First-principles data

At the r2SCAN with HSE06 band edges level, a tin substitutional on indium (Sn_In) in Cu2InAlSe4 (No. 121) shows an emission width at 300 K (hole capture at charge 0) of 0.28 eV.
According to r²SCAN, Zr3NiN(130) (No. 63) (non-spin-polarized) has a work function of 3.70 eV.
At the r2SCAN+U+rVV10 level, WOI3 (P42/mnm) shows a gap slope with pressure of 16.6 meV/GPa, a calculated gap slope with log volume of -0.29 eV, a calculated least direct gap slope with log volume of 0.07 eV, a log moment slope with log volume of 0.47 and a hydrostatic bulk modulus of 17.4 GPa.
According to r²SCAN, LaMnIrGe2 (I-4m2) has an electrons per atom (filled shells, Ir 5d) of 8.1, a band centre from the Fermi level (filled shells, Ir 5d) of -3.06 eV, an electrons per atom (filled shells, Ge 4s) of 1.4, a band centre from the Fermi level (filled shells, Ge 4s) of -9.39 eV, an electrons per atom (filled shells, Ge 4p) of 3.0 and a band centre from the Fermi level (filled shells, Ge 4p) of -3.53 eV.
According to r²SCAN, Hf3O3N2 (No. 36) has a gap slope with pressure of 7.3 meV/GPa, a calculated gap slope with log volume of -1.40 eV, a calculated least direct gap slope with log volume of -0.69 eV and a hydrostatic bulk modulus of 193 GPa.
At the r²SCAN level, Nd2AlO3N (No. 107) shows a largest Pockels coefficient of 4.51 pm/V, a largest n3r of 56.5 pm/V and a largest n3r over the permittivity along the field of 2.02 pm/V.
According to r²SCAN, Y2TeO6 (No. 14) has a mean on site force constant (Y) of 224 N/m, a mean on site force constant (Te) of 802 N/m and a mean on site force constant (O) of 219 N/m.
According to MS0, BaTiAs2O8 (No. 164) has a calculated band gap of 3.14 eV.
At the r²SCAN level, CaLaY2In4 (No. 166) shows an interband ε2 (3 eV) of 9.8 and an interband ε2 (5 eV) of 5.3.
At the r2SCAN+rVV10 level, Ga2MoSe6 (P63/mmc) shows an energy of formation of -0.43 eV/atom.
According to r²SCAN, Ti2AuB2 (No. 65) has a mean Bader basin volume (Ti) of 9.1 Å³, a mean Bader basin volume (Au) of 21.5 Å³ and a mean Bader basin volume (B) of 9.5 Å³.
At the LDA level, the (100) surface of GaAl2PSb2 (Imm2) (8.4 Å film) (remark: doubtful: it includes the strain energy of another functional's geometry) shows a surface energy of 0.70 J/m2.
At the r²SCAN level, Hf4ON (No. 14) shows a volume of 15.3 Å³/atom.
According to r²SCAN, Mg3PdSn (Pmma) has a volume of 20.6 Å³/atom.
According to r²SCAN, anti-CdCl2-type Cs2O (R-3m) has a shear modulus of 4 GPa and a Young's modulus of 11 GPa.
At the r²SCAN level, Ca3NF3 (No. 221) shows a highest phonon frequency of 550 cm-1, a highest longitudinal phonon frequency at gamma of 548 cm-1, a mean phonon frequency of 254 cm-1, a Debye temperature of the mean phonon frequency of 487 K, a widest phonon gap of 0 cm-1 and a zero point energy of 47.2 meV/atom.
At the r²SCAN level, BaRhPt (Imma) shows an elastic constant (C11) of 186 GPa, an elastic constant (C12) of 72.9 GPa, an elastic constant (C13) of 85.8 GPa, an elastic constant (C22) of 176 GPa, an elastic constant (C23) of 89.4 GPa and an elastic constant (C33) of 161 GPa.
According to r²SCAN, Zr2FeIr2CuAl2 (No. 115) has an electrons per atom (filled shells, Zr 4d) of 3.2, a band centre from the Fermi level (filled shells, Zr 4d) of -2.96 eV, an electrons per atom (filled shells, Fe 3d) of 6.8, a band centre from the Fermi level (filled shells, Fe 3d) of -2.05 eV, an electrons per atom (filled shells, Ir 5d) of 8.0 and a band centre from the Fermi level (filled shells, Ir 5d) of -3.23 eV.
At the r²SCAN level, potassium on top of zinc telluride (001) shows an interface energy of -1.59 J/m².
According to r²SCAN, Rh2PdSn (No. 139) has a density of states within about 0.2 eV of the Fermi level of 1.252 states/eV per atom, a mean Fermi velocity of 2.722 10⁵ m/s, a Drude plasma energy (mean over directions) of 4.870 eV, a Drude plasma energy (in the basal plane) of 4.481 eV, a Drude plasma energy (along c) of 5.567 eV and a resistivity times mean free path, ρλ (mean over directions) of 8.200 10⁻¹⁶ Ω m².
According to r2SCAN+rVV10, the (11-26) surface of Ag2Mg2CdSe4 (R-3m) (remark: perhaps lowered by a distortion) has a surface energy of 0.66 J/m2.
According to r²SCAN, YPd3S4 (No. 223) has a plasma frequency of 2.39 eV, a rms Fermi velocity of 2.91 ×10⁵ m/s and a resistivity times mean free path of 28.8 ×10⁻¹⁶ Ω m².
At the r2SCAN+U level, Cr14MoO24 (No. 2) shows an energy above hull of 63 meV/atom and a density of 5.11 g/cm³.
According to r²SCAN, CaNi6Zn6 (No. 71) has a reflectance (450 nm) of 50 %, a reflectance (550 nm) of 59 %, a reflectance (633 nm) of 64 % and a reflectance (650 nm) of 66 %.